Computed values

Crystal	Symmetry	Functional	Interband ε2 at 0.5 eV	Interband ε2 at 0.75 eV	Interband ε2 at 1 eV	Interband ε2 at 1.25 eV	Interband ε2 at 1.5 eV	Interband ε2 at 2 eV
hexagonal Fe3YSi2	No. 191	r2SCAN	58	67	42	30	28	22